Calculated properties

nickel gallium oxide (NiGaO3) (space group #161) / r2SCAN+U / volumetric mass density: 6.24 g/cm^3 / formation energy ΔE_cp relative to the most competing phases: 82 meV atom⁻¹ / electronic DOS g(E_F): 0.15 per eV per atom
scandium titanium gallium nitride (ScTi2GaN) (space group #123) / r²SCAN / saturation magnetic polarisation J_s: 0.068 T / spin polarization ratio at the Fermi level: 21 %
Zr5ZnSb3 (space group P63/mcm), (0001) surface, ending in half a plane of Zr2Zn over Zr3Sb3 / r²SCAN / electron work function: 3.27 eV
manganese vanadium oxide (MnVO4) (space group #74), temperature: 300 / HSE06 (remark: without scattering by spins) / lattice contribution to the thermal conductivity at 300 K, maximum over all directions (Boltzmann transport, HSE06): 13.51 W/m-K / mean lattice contribution to the thermal conductivity at 300 K with all elements monoisotopic (Boltzmann equation, HSE06): 8.16 W/m-K / lattice thermal conductivity along the a axis at 300 K from the Boltzmann transport equation with HSE06: 13.51 W/m-K / bb component of the lattice thermal conductivity tensor at 300 K (BTE with HSE06 force constants): 8.30 W/m-K / HSE06 κ_ph(300 K) along the crystallographic c axis from the Peierls–Boltzmann equation: 2.63 W/m-K
aluminum indium arsenide (AlIn5As6) (space group #157) / r²SCAN / volumetric mass density: 5.300 g/cm^3 / average nearest-neighbour interatomic distance: 2.564 Å / unit cell dimension a: 7.371 Å / unit cell dimension c: 6.996 Å / mean bond length between the As site and its 4 nearest neighbours: 2.614 Å
Mg3YZn3 intermetallic (space group #176), (0001) facet, 11.4 Å thick film / r2SCAN+D3(BJ)-ATM / calculated bandgap energy: 0.00 eV
ZrZnCoAl (space group F-43m) / vdW-DF2 / lowest ω_opt(Γ) (< 0 if imaginary): 115.7 cm-1
chalcopyrite AgAlSe2(101) surface (space group #122), top layer Ag, then Se, from the bulk band edges / r²SCAN / VBM depth below vacuum: 5.78 eV
Nb12Pt3In intermetallic (space group #47) / r²SCAN / average Bader volume per Nb atom: 15.9 Å³ / average Bader volume per Pt atom: 23.4 Å³ / average Bader volume per In atom: 20.4 Å³
calcium cobalt niobium oxide (Ca2CoNbO6) (space group #14) / r2SCAN+U / root-mean-square displacement of Ca along one axis at 0 K: 0.048 Å / root-mean-square displacement of Co along one axis at 0 K: 0.032 Å / root-mean-square displacement of Nb along one axis at 0 K: 0.030 Å / root-mean-square displacement of O along one axis at 0 K: 0.054 Å
MgPt12In3 intermetallic (space group #123) / r²SCAN / single-crystal elastic constant C11: 285 GPa / single-crystal elastic constant C12: 183 GPa / single-crystal elastic constant C13: 182 GPa / single-crystal elastic constant C33: 283 GPa / single-crystal elastic constant C44: 89.7 GPa / single-crystal elastic constant C66: 92.7 GPa
Nb2TeSe8 (space group #97) / r2SCAN+rVV10 / Fermi-level DOS including spin-orbit effects: 0.14 per eV per atom
amorphous Al84La8Si8 oxide / r2SCAN+rVV10 (remark: a learned potential made the glass) / minimum thermal conductivity at 300 K (Cahill-Pohl model): 1.3 W/m-K / high-temperature minimum thermal conductivity (Cahill model): 1.7 W/m-K / longitudinal elastic wave speed: 7.22 km s⁻¹ / transverse sound velocity: 3.98 km s⁻¹
calcium aluminum phosphide (Ca5Al2P6) (space group #55), n-type carriers / r2SCAN + spin-orbit coupling (remark: The undoped crystal's own electrons and holes change the coefficient by 10 μV/K or more up to 10¹⁹ per cm³ at 900 K, and the second set's often at heavier doping and lower temperature too. Those values hang on the gap, and on giving electrons and holes the same relaxation time. r2SCAN usually makes a gap too narrow. HSE06 gives these bands a gap of 1.19 eV) / 300 K Seebeck coefficient when doped to 1e+18 carriers per cubic centimeter: -471 uV/K / 300 K Seebeck coefficient when doped to 1e+19 carriers per cubic centimeter: -278 uV/K / 300 K Seebeck coefficient when doped to 1e+20 carriers per cubic centimeter: -118 uV/K / 300 K Seebeck coefficient when doped to 1e+21 carriers per cubic centimeter: -12 uV/K
Ce2Ta2O7Cl2 (space group C2/m) / r2SCAN+U shifted to the HSE06 gap / calculated optical absorption onset relative to E_g: 0.04 eV / energy at which direct absorption first reaches 10 per micrometre: 5.84 eV / α_direct at λ = 589 nm: 0.00 per μm / ideal PCE at 0.5 μm absorber thickness (direct transitions only): 9.1 %
Ba(AsF6)(BF4) (space group #62) / HSE06 / calculated bandgap energy: 8.15 eV
zirconium ruthenium nitride (Zr4RuN2) (space group #63), Sc dopant on a Zr site (Sc_Zr) (next to 2 N and 2 Ru), 1 in every 16 substituted / PBEsol (remark: doubtful: it relaxed to a cell whose proportions differ from the given one's by over 8%) / N(E) within ~0.4 eV of E_F: 0.515 states/eV per atom
hafnium tin sulfide (Hf3Sn2S8) (space group #12) / r²SCAN / single-crystal elastic constant C11: 27.6 GPa / single-crystal elastic constant C12: 7.4 GPa / single-crystal elastic constant C13: 16.9 GPa / single-crystal elastic constant C22: 94.0 GPa / single-crystal elastic constant C23: 32.9 GPa / single-crystal elastic constant C33: 84.3 GPa
LiFeAsO4 (space group #7) / r2SCAN+U / G-modulus: 19 GPa / Young's modulus of elasticity: 50 GPa
Mg3Au3Zn2 intermetallic (space group #71) / r²SCAN / partial DOS of Au 5d states at E_F per eV and Au atom: 0.054 / partial DOS of Zn 3d states at E_F per eV and Zn atom: 0.005
Hf2Ta2Rh intermetallic (space group #139) / r²SCAN / K_0: 172 GPa
Ta4Au intermetallic (space group #87), biaxially strained by -1% in the (110) plane / EAM (force field) / lowest ω_opt(Γ) (< 0 if imaginary): 89.02 cm-1
FeAu2InO6 (space group C2/c) / r2SCAN+U / volume: 12.1 Å³ per atom
lead zirconium titanium oxide (Pb4ZrTi3O12) (space group #107) / r²SCAN / centroid of the Pb-projected phonon DOS: 75 cm-1 / centroid of the Zr-projected phonon DOS: 227 cm-1 / centroid of the Ti-projected phonon DOS: 317 cm-1 / centroid of the O-projected phonon DOS: 377 cm-1